Computed values

According to r2SCAN, Dy5Tm3Ir2In2 intermetallic (space group F-43m) (remark: 4f moments left out) has a total magnetic moment of 0.00 μB per formula unit.

At the revPBE level, cadmium chromium telluride (CdCrTe2) (space group R3m) (remark: another spin order may be lower) shows a total magnetic moment of 4.0 μB per formula unit.

At the PBE level, nickel iron gallium germanide (Ni3FeGaGe3) (space group Pmc2_1) (remark: another spin order may be lower) shows a total magnetic moment of 1.03 μB per formula unit.

At the r2SCAN+rVV10 level, HgZnPb2Sb4 (space group I-4) shows a total magnetic moment of 0.00 μB per formula unit.

At the vdW-DF-C09 level, VZrN2Cl (space group F222) shows a total magnetic moment of 0.00 μB per formula unit.

At the PBEsol level, HoNiCu4 (space group P-6m2) (remark: 4f moments left out) shows a total magnetic moment of 0.00 μB per formula unit.

According to LDA, TiMnIrNi intermetallic (space group Pmmm) (remark: not the ground state) has a total magnetic moment of 3.29 μB per formula unit.

According to PBEsol, Sr2VGeO6 (space group Fm-3m) (remark: another spin order may be lower) has a total magnetic moment of 1.0 μB per formula unit.